First-principles data

We ran hybrid DFT (HSE06) on AgSb2 [P-3m1] and found that its calculated bandgap is 0.00 eV.
When Li on Pb's site in rock-salt PbSe [Fm-3m] (in the growth that favours it most) is calculated with r2SCAN+rVV10 with HSE06 band edges, the formation energy with the Fermi level at midgap is -0.19 eV.
We ran DFT (r2SCAN) on Sc2Rh4GaSn [R-3m] and found that its volume magnetization μ<sub>0M</sub> is 0.043 T and its spin polarisation at the Fermi level is 40 %.
When KBrF6 [R-3m] is calculated with hybrid DFT (HSE06), the calculated bandgap is 5.25 eV.
We ran r2SCAN+rVV10 on amorphous C74H19B7 at 2.886 g/cm³ (remark: a learned potential made the glass; the glass is under strong stress; this method failed its lab check; its conductivities tend to be low) and found that its 100 K thermal conductivity by the Allen-Feldman (AF) method is 0.455 W/mK, its 150 K thermal conductivity by the Allen-Feldman (AF) method is 0.878 W/mK, its 200 K thermal conductivity by the Allen-Feldman (AF) method is 1.31 W/mK, its 250 K thermal conductivity by the Allen-Feldman (AF) method is 1.72 W/mK, its 400 K thermal conductivity by the Allen-Feldman (AF) method is 2.61 W/mK and its 500 K thermal conductivity by the Allen-Feldman (AF) method is 2.97 W/mK.
We ran DFT (r2SCAN) on CsN₄₄Si₂₂TiV₂W₈ [Pm] and found that its theoretical density is 4.78 g/cc, its energy above the convex hull of competing phases is 27 meV per atom and its cohesive energy per atom is 6.16 eV atom⁻¹.
When CsYbS2 [P63/mmc] (at 300 K) is calculated with r2SCAN+rVV10, the phononic part of the thermal conductivity for heat flow along the crystallographic a axis is 6.5 W/mK, the κ<sub>L</sub>,b is 6.5 W/mK and the c-axis lattice thermal conductivity is 3.0 W/mK.
We ran r2SCAN+rVV10 on CuIn<sub>2</sub>Se<sub>3</sub>S [P1, triclinic] and found that its E<sub>f</sub> is -0.51 eV atom⁻¹.
We ran DFT (r2SCAN) on MnCo<sub>4</sub>Sn<sub>6</sub> [Cm, monoclinic] and found that its PDOS(E<sub>F</sub>) of manganese 3d orbitals per eV per atom of Mn is 0.25, its PDOS(E<sub>F</sub>) of cobalt 3d orbitals per eV per atom of Co is 0.77, its PDOS(E<sub>F</sub>) of tin 5s orbitals per eV per atom of Sn is 0.029 and its PDOS(E<sub>F</sub>) of tin 5p orbitals per eV per atom of Sn is 0.18.
We ran r2SCAN with spin–orbit coupling on free holes in Na<sub>3</sub>MgHP<sub>2</sub>O<sub>8</sub> [P-1, triclinic] and found that its absolute Seebeck coefficient S(T = 300 K) at doping level N = 1e+18 cm⁻³ is 704 μV K⁻¹, its absolute Seebeck coefficient S(T = 300 K) at doping level N = 1e+19 cm⁻³ is 506 μV K⁻¹, its absolute Seebeck coefficient S(T = 300 K) at doping level N = 1e+20 cm⁻³ is 310 μV K⁻¹ and its absolute Seebeck coefficient S(T = 300 K) at doping level N = 1e+21 cm⁻³ is 128 μV K⁻¹.
We ran hybrid DFT (HSE06) on Tl<sub>5</sub>LaS<sub>4</sub> [C2/m, monoclinic] and found that its calculated minimum direct band gap is 1.87 eV, its calculated band gap including spin-orbit coupling is 0.83 eV and its calculated lowest direct energy gap with spin–orbit effects is 1.67 eV.
We ran r2SCAN+rVV10 on Sr2Ca2P2O [I4/mmm] and found that its theoretical density is 3.40 g/cc, its energy above the convex hull of competing phases is -85 meV per atom and its cohesive energy per atom is 4.57 eV atom⁻¹.